First-principles data

## Ga2La5Si2O4Cl2 (#115)
r²SCAN+rVV10 results
magnetic moment: 0.00 μB/formula unit

## Mg3Sc4Si2 (#10)
r2SCAN results
remark: the magnetic order is undecided
magnetic moment per formula unit: 0.20 μB

## H3IO2 (#1)
PBE+D3 results
magnetic moment per formula unit: 0.00 μB

## full-Heusler TiMn2Si
PBE results
net magnetic moment per formula unit: 1.98 μB

## CrKCsI4 (#119)
r2SCAN results
net magnetic moment: 0.00 μB per formula unit

## Nd2C2S (#15)
HSE06 results
remark: 4f moments left out
magnetic moment per formula unit: 0.00 μB

## Zr5Sn4 (P63/mcm)
r²SCAN+rVV10 results
net magnetic moment: 0.00 μB/formula unit

## Ag4CuBr5 (R3m)
r2SCAN results
net moment per formula unit: 0.00 μB

## TiAg3Se4 (#215)
r2SCAN results
net magnetic moment: 0.00 μB per formula unit

## Sc2Ni2O5 (#2)
r²SCAN+U results
magnetic moment: 0.00 μB per formula unit

## Zn3RhAs3 (#12)
r²SCAN+rVV10 results
total spin moment: 0.00 μB per formula unit

## ReCsF6 (#166)
AM05+SOC results
total magnetic moment: 1.86 μB/formula unit

## Li2Mn3RhO8 (R-3m)
PBE+U results
remark: another spin order may be lower
net magnetic moment: 10.00 μB per formula unit

## Sr7NaO7F (#198)
PBEsol results
magnetic moment: 0.00 μB per formula unit

## GdSbTe3 (#160)
r²SCAN+rVV10 results
remark: the magnetic order is undecided
net moment per formula unit: 0.00 μB

## K3Na3(NO2)Br5 (Cm)
r2SCAN results
magnetic moment per formula unit: 0.00 μB

## Ir2YSi2 (#129)
r2SCAN results
total magnetic moment: 0.00 μB/formula unit

## Ru3GdB2 (#191)
PBE results
total magnetic moment: 6.78 μB/formula unit

## MnFeO4 (I-4)
r²SCAN+U results
magnetic moment: 3.0 μB per formula unit

## Ir5Mo4Ge (#26)
r2SCAN results
magnetic moment: 0.00 μB/formula unit

## FeMnY2O6 (#225)
PBE results
remark: another spin order may be lower
total magnetic moment: 7.0 μB per formula unit

## PdAgO2 (#141)
r2SCAN results
remark: the magnetic order is undecided
total spin moment: 0.00 μB/formula unit

## Ir4SbTe7 (R3)
vdW-DF-cx results
total magnetic moment: 0.00 μB per formula unit

## Rh5Co3 (#123)
HSE06 results
magnetic moment: 12.00 μB per formula unit